Computed values

* LiPaO3 (space group Pnma): DFT (r2SCAN) ΔHf -3.36 eV atom⁻¹
* Mg3Cd3SeSTe4 (space group Cm), 2 + 2 superlattice: DFT (PBEsol) ΔHf -0.71 eV atom⁻¹
* Zr4TcZn3 (space group P4/mmm): DFT (r2SCAN) ΔHf -0.38 eV atom⁻¹
* RuSn4 (space group P3_121): DFT (PBEsol) ΔHf -0.17 eV atom⁻¹
* CaTiSb(PO4)3 (space group R3c): DFT (r2SCAN) ΔHf -2.56 eV atom⁻¹
* Zr2InN (space group R3m): hybrid DFT (HSE06) (remark: doubtful: it includes the strain energy of another functional's geometry) ΔHf -1.17 eV atom⁻¹
* Cs3Co(NO2)6 (space group Fm-3): r2SCAN+U ΔHf -0.88 eV atom⁻¹
* ScMgMo (space group P4/nmm): DFT (r2SCAN) ΔHf -0.03 eV atom⁻¹
* PrRh2Si2 (space group I4/mmm): DFT (r2SCAN) ΔHf -1.14 eV atom⁻¹
* AlGa2Ge (space group P4/mmm): PET-OMAD-S (machine-learned potential) ΔHf 0.07 eV atom⁻¹
* CePt (space group Cmcm): r2SCAN+rVV10 ΔHf -1.14 eV atom⁻¹; vs measured: formation enthalpy = -207.6 kJ/mol, or -1.076 eV/atom (298 K, high temperature calorimetry)
* Pb4Sn2Se5Te (space group P3m1): OFR2 (remark: doubtful: it includes the strain energy of another functional's geometry) ΔHf -0.53 eV atom⁻¹
* AuCrGeSe3 (space group Cmcm): DFT (r2SCAN) ΔHf -0.40 eV atom⁻¹
* AgAuZnSiSe4 (space group I-4): DFT (PBEsol) ΔHf -0.26 eV atom⁻¹
* ScHf2Ni4Ge4 (space group Immm): DFT (r2SCAN) ΔHf -0.73 eV atom⁻¹
* YNiBC (space group P4/nmm): DFT (r2SCAN) ΔHf -0.60 eV atom⁻¹